According to DFT (r2SCAN), Pt5 Ti3 in Ibam has a ΔE_hull of 0.0 meV per atom, an atomisation energy per atom of 6.33 eV per atom, a DOS at the Fermi level of 0.57 per eV per atom, a bare Sommerfeld coefficient of 10.72 mJ/(mol K²), a density ρ of 15.1 g/cc and an E_form (SOC) of -1.005 eV per atom.
At the DFT (r2SCAN) level, Ir3 Ru1 V4 in Pmc21 shows a ΔE_hull of 0.0 meV per atom, an atomisation energy per atom of 6.34 eV per atom, a DOS at the Fermi level of 0.36 per eV per atom, a bare Sommerfeld coefficient of 6.80 mJ/(mol K²), a density ρ of 13.44 g/cc and an E_form (SOC) of -0.540 eV per atom.
At the DFT (r2SCAN) level, Co2 Mg1 Nb1 in P4/mmm shows a ΔE_hull of 32 meV per atom, an atomisation energy per atom of 4.43 eV per atom, a DOS at the Fermi level of 0.42 per eV per atom, a bare Sommerfeld coefficient of 4.00 mJ/(mol K²) and a density ρ of 6.64 g/cc.
At the DFT (r2SCAN) level, Ba2 Mg3 Zn1 in R-3m shows a ΔE_hull of 59 meV per atom, an atomisation energy per atom of 1.85 eV per atom, a DOS at the Fermi level of 1.11 per eV per atom, a bare Sommerfeld coefficient of 15.78 mJ/(mol K²) and a density ρ of 3.61 g/cc.
According to DFT (r2SCAN), Co2 Ru1 Ta1 in P4/mmm has a ΔE_hull of 61 meV per atom, an atomisation energy per atom of 6.08 eV per atom, a DOS at the Fermi level of 0.55 per eV per atom, a bare Sommerfeld coefficient of 5.20 mJ/(mol K²), a density ρ of 12.68 g/cc and an E_form (SOC) of -0.157 eV per atom.
According to DFT (r2SCAN), V3Ni7 in C2/m has a ΔE_hull of 58 meV per atom, an atomisation energy per atom of 4.83 eV per atom, a DOS at the Fermi level of 0.64 per eV per atom, a bare Sommerfeld coefficient of 15.1 mJ/(mol K²) and a density ρ of 8.42 g/cc.
At the r2SCAN+U+rVV10 level, Rb2MnInI6 in P-1 shows a ΔE_hull of 56 meV per atom, a DOS at the Fermi level of 0.18 per eV per atom, a bare Sommerfeld coefficient of 4.2 mJ/(mol K²), a density ρ of 4.55 g/cc and an E_form (SOC) of -1.059 eV per atom.
At the DFT (r2SCAN) level, Sc8CoZn3 in P63mc shows a ΔE_hull of 9 meV per atom, an atomisation energy per atom of 3.71 eV per atom, a DOS at the Fermi level of 0.92 per eV per atom, a bare Sommerfeld coefficient of 25.9 mJ/(mol K²) and a density ρ of 4.25 g/cc.
According to DFT (r2SCAN), Bi1 C2 Nb4 S1 in P-6m2 has a ΔE_hull of 79 meV per atom, an atomisation energy per atom of 6.40 eV per atom, a DOS at the Fermi level of 0.51 per eV per atom, a bare Sommerfeld coefficient of 9.68 mJ/(mol K²), a density ρ of 8.65 g/cc and an E_form (SOC) of -0.615 eV per atom.
At the DFT (r2SCAN) level, In1 Pt1 Zr2 in P4/mmm shows a ΔE_hull of 116 meV per atom, an atomisation energy per atom of 5.57 eV per atom, a DOS at the Fermi level of 0.69 per eV per atom, a bare Sommerfeld coefficient of 6.52 mJ/(mol K²), a density ρ of 10.17 g/cc and an E_form (SOC) of -0.699 eV per atom.
According to DFT (r2SCAN), Ni3 P2 in C2/m has a ΔE_hull of 73 meV per atom, an atomisation energy per atom of 4.59 eV per atom, a DOS at the Fermi level of 0.44 per eV per atom, a bare Sommerfeld coefficient of 5.20 mJ/(mol K²) and a density ρ of 6.76 g/cc.
At the DFT (r2SCAN) level, Hf1 Pd8 V2 in C2/m shows a ΔE_hull of 59 meV per atom, an atomisation energy per atom of 4.86 eV per atom, a DOS at the Fermi level of 0.70 per eV per atom, a bare Sommerfeld coefficient of 18.0 mJ/(mol K²), a density ρ of 11.28 g/cc and an E_form (SOC) of -0.447 eV per atom.
According to DFT (r2SCAN), fcc Th has a ΔE_hull of 0.0 meV per atom, an atomisation energy per atom of 5.94 eV per atom, a DOS at the Fermi level of 1.16 per eV per atom, a bare Sommerfeld coefficient of 2.72 mJ/(mol K²), a density ρ of 12.04 g/cc and an E_form (SOC) of -0.008 eV per atom. Measurements on it find a cohesive energy of 5.97 eV per atom (heat of sublimation), a Sommerfeld coefficient of 4.32 mJ/(mol K²) (α, A1) and a density of 11.7 g/cm³ (cubic, 298 K).
At the DFT (r2SCAN) level, Er1 Ge2 Ni2 in I4/mmm shows a ΔE_hull of 0.0 meV per atom, a DOS at the Fermi level of 0.60 per eV per atom, a bare Sommerfeld coefficient of 7.00 mJ/(mol K²) and a density ρ of 9.15 g/cc.
According to DFT (r2SCAN), Hf6 Ir5 Nb1 in Cmmm has a ΔE_hull of 43 meV per atom, an atomisation energy per atom of 7.55 eV per atom, a DOS at the Fermi level of 0.50 per eV per atom, a bare Sommerfeld coefficient of 14.2 mJ/(mol K²), a density ρ of 16.74 g/cc and an E_form (SOC) of -0.871 eV per atom.
At the DFT (r2SCAN) level, RbIrO3 in Cmcm shows a ΔE_hull of 11 meV per atom, an atomisation energy per atom of 4.44 eV per atom, a DOS at the Fermi level of 0.29 per eV per atom, a bare Sommerfeld coefficient of 3.45 mJ/(mol K²), a density ρ of 7.79 g/cc and an E_form (SOC) of -1.186 eV per atom.